L12 LaPd3 (Pm-3m)
functional: PBE
volume of the unit cell: 76.95 Å³
number of formula units Z: 1
volume per atom: 19.24 Å³

monoclinic In4Te3S (Pm)
functional: PBE+D3(BJ)
volume of the unit cell: 264.8 Å³
number of atoms in the cell: 8
volume per atom: 33.10 Å³

cubic Sr3PBr3 (Pm-3m)
functional: PET-MAD-S 1.6 (machine-learned potential)
volume of the unit cell (7 atoms): 238.2 Å³

β-Hf2O(PO4)2
functional: HSE06
volume of the unit cell (52 atoms): 680.7 Å³

monoclinic CsAuBr4 (C2/c)
functional: r²SCAN+rVV10
volume of the unit cell: 843.1 Å³
number of atoms in the cell: 24

tetragonal Li2Hg2In (P4/mbm)
functional: r2SCAN
volume of the unit cell: 199.9 Å³
number of formula units Z: 2

Ba2CaTaS6 (C2/m)
functional: SevenNet-0 (machine-learned potential)
volume of the unit cell (20 atoms): 529.8 Å³

tetragonal FeTe (I-4m2)
functional: r²SCAN+rVV10
volume of the unit cell (4 atoms): 110.2 Å³

triclinic Li3ZnMoO5 (P-1)
functional: r2SCAN
volume of the unit cell: 182.8 Å³
number of formula units Z: 2

monoclinic BeCo2N2 (Pm)
functional: r2SCAN
volume of the unit cell: 44.75 Å³
number of formula units Z: 1

orthorhombic Ca7SiN6 (Pbcn)
functional: r2SCAN
volume of the unit cell (Z = 4): 850.1 Å³
volume per atom: 15.18 Å³

chalcopyrite MgGeP2
functional: HSE06
volume of the unit cell: 352.6 Å³
number of atoms in the cell: 16
volume per atom: 22.04 Å³

C54 TiGe2 (Fddd)
functional: PBE
volume of the unit cell (24 atoms): 387.9 Å³
volume per atom: 16.16 Å³

orthorhombic Al3GaSb2As2 (Cmm2)
functional: PBEsol
volume of the unit cell: 414.4 Å³
number of formula units Z: 2
volume per atom: 25.90 Å³

Na3MoO4 (I-42m)
functional: PBEsol
volume of the unit cell: 240.0 Å³
number of formula units Z: 2
volume per atom: 15.00 Å³

tetragonal NbMo3 (P42/mmc)
functional: vdW-DF3-opt2
volume of the unit cell: 130.2 Å³
number of atoms in the cell: 8
volume per atom: 16.28 Å³

Au2AgSn4 (R-3m)
functional: r2SCAN
volume of the unit cell (hexagonal axes, Z = 3): 504.8 Å³

WSnS2Se2 (R3m)
functional: r²SCAN+rVV10
volume of the unit cell (hexagonal axes): 390.2 Å³
number of atoms in the cell: 18

cubic Ba2HfReO6 (Fm-3m)
functional: r2SCAN
volume of the unit cell (Z = 4): 556.0 Å³

rhombohedral Zr2Pt2GeSi (R3m)
functional: MACE-MPA-0 (machine-learned potential)
volume of the unit cell (hexagonal axes): 350.5 Å³
number of formula units Z: 3

monoclinic MnPt4 (C2/m)
functional: r2SCAN
volume of the unit cell: 2410 Å³
number of formula units Z: 32
volume per atom: 15.06 Å³

tetragonal SrAgBiF6 (P42nm)
functional: r2SCAN
volume of the unit cell: 333.9 Å³
number of formula units Z: 2
volume per atom: 18.55 Å³

tetragonal Bi2FeScO6 (P4/mmm)
functional: PBEsol
volume of the unit cell: 118.6 Å³
number of atoms in the cell: 10

tetragonal CoAl8 (I4/mmm)
functional: PBEsol
volume of the unit cell (Z = 2): 269.0 Å³

GaIn5As3Sb3 (Pmm2)
functional: PBEsol
volume of the unit cell (Z = 1): 364.3 Å³

triclinic Nb2Se9 (P-1)
functional: r²SCAN+rVV10
volume of the unit cell: 571.1 Å³
number of atoms in the cell: 22

orthorhombic InGaSTe (Pmn21)
functional: PET-OMAD-S (machine-learned potential)
volume of the unit cell: 202.3 Å³
number of formula units Z: 2

orthorhombic CsSmCdSe3 (Cmcm)
functional: optB88-vdW
volume of the unit cell (Z = 4): 774.2 Å³

TaNbO5 (Pm)
functional: PBEsol
volume of the unit cell: 96.22 Å³
number of atoms in the cell: 7

Pb2TiReO6 (C2/m)
functional: r2SCAN
volume of the unit cell (Z = 2): 249.6 Å³

tetragonal Zr2Si (I4/mcm)
functional: SevenNet-l3i5 (machine-learned potential)
volume of the unit cell (12 atoms): 234.1 Å³

BeSnPSb (Cc)
functional: MACE-MPA-0 (machine-learned potential)
volume of the unit cell (Z = 4): 379.5 Å³